Simulation summary

When a W substitutional on Ga in a-Ga₄₀O₆₀ (average over sites, Fermi level at the valence band maximum, μ_W from bcc W and μ_Ga from alpha-Ga) is calculated with DFT (r2SCAN) (remark: the same calculation in HSE06 failed its lab check; a learned potential made the glass), the E_f (q = +3) is -5.04 eV, the E_f (q = +2) is -3.04 eV, the E_f (q = +1) is -0.48 eV, the E_f (q = 0) is 2.47 eV and the E_f (q = -1) is 5.93 eV.
We ran hybrid DFT (HSE06) on a random alloy of Ca0.5Sr0.5SiO3 in P-1 and found that its calculated band gap is 6.33 eV.
When C₂₆H₃₆Cd₂N₂Se₆ in P-1, #2 is calculated with r²SCAN+rVV10, the C 2p PDOS per atom integrated over occupied states is 2.9, the centre of gravity of the occupied C 2p states with respect to the top of the valence band is -5.99 eV, the Se 4p PDOS per atom integrated over occupied states is 4.5 and the centre of gravity of the occupied Se 4p states with respect to the top of the valence band is -2.18 eV.
When KSmS₂(10-14) (R-3m) grown on Si₃Ge(210) (P-4m2) [diamond structure (310)] is calculated with r²SCAN+rVV10 with HSE06 band edges (remark: 4f levels left out), the VBO (KSmS₂ relative to Si₃Ge) is -1.58 eV and the CBO (KSmS₂ relative to Si₃Ge) is 0.68 eV.
We ran r²SCAN+rVV10 with HSE06 band edges on a missing Te atom in Pb₂Te₃ in C2/c, #15 (8f site at (0.17, 0.4, 0.43)) (remark: further charges may be stable) and found that its (-2/0) CTL above the VBM is 0.78 eV and its (-2/0) CTL below the CBM is 0.04 eV.
We ran r²SCAN+rVV10 on InFeB₂O₆ in R-3, #148 (remark: not the ground state; doubtful: it includes the strain energy of another functional's geometry) and found that its formation energy per atom is -2.25 eV/atom.
We ran SevenNet-l3i5 (machine-learned potential) on ScBiSe₃ in P-1, #2 and found that its cell volume per atom is 29.0 A^3/atom.
We ran DFT (r2SCAN) on NaBaP₃O₉ in P2₁2₁2₁, #19 (T/K = 300) and found that its lattice thermal conductivity κ_L is 0.97 W/(m·K), its isotopically pure κ_ph is 0.98 W/(m·K), its κ_L at 100 nm grain size is 0.84 W/(m·K), its phonon thermal diffusivity is 0.50 mm²/s and its isochoric heat capacity per unit volume is 1.94 MJ/(m³ K).
We ran r²SCAN+U+rVV10 on PbMgMnCl6 in P-31c and found that its electron effective mass m_n* (density of states) is 2.1 m_e, its effective density of states in the conduction band at 300 K is 7.6e+19 cm^-3, its CB1–CB2 separation within the CBM spin channel is 0.08 eV, its hole effective mass is 2.5 m_e, its hole DOS effective mass is 3.2 m_e and its effective density of states in the valence band at 300 K is 1.4e+20 cm^-3.
We ran DFT (r2SCAN) on LaSi3N5 in P212121 (remark: signs depend on the cell's orientation) and found that its r41^ion is 0.07 pm/V, its r52^ion is 0.05 pm/V and its r63^ion is 0.05 pm/V.
When Al on Si's site next to a vacancy of Si in 4H-SiC in P63mc is calculated with DFT (r2SCAN) (remark: Al_Si–v_Si(+1) can rearrange into a lower defect; Al_Si–v_Si(0) can rearrange into a lower defect; Al_Si–v_Si can rearrange into a lower defect; at or just beyond a band edge in HSE06), the (0/+1) CTL above the VBM is -0.24 eV.
We ran DFT (r2SCAN) on Al₂Ge₂O₇ in C2/c, #15 and found that its O 2p PDOS per atom integrated over occupied states is 5.1 and its centre of gravity of the occupied O 2p states with respect to the top of the valence band is -2.55 eV.
We ran r²SCAN+rVV10 on AgAl₂Te₃Br in Cm, #8 and found that its formation energy per atom is -0.56 eV/atom.
When YSc₆Se₈ in Fm-3m, #225 is calculated with DFT (r2SCAN), the reflectance at 450 nm is 23 %, the reflectance at 550 nm is 7 %, the reflectance at 633 nm is 12 % and the reflectance at 650 nm is 20 %.
When stannite Cu₂HgSnTe₄(101) (outermost layer half a plane of Hg, subsurface Te) is calculated with r²SCAN+rVV10, the surface energy per unit area is 0.48 J m⁻².
When C₁₀H₁₀Cl₆OZr in P-1, #2 is calculated with r²SCAN+rVV10, the average Bader charge of Zr is 2.49 e, the average Bader charge of H is 0.09 e, the average Bader charge of C is 0.09 e, the average Bader charge of O is -1.28 e and the average Bader charge of Cl is -0.51 e.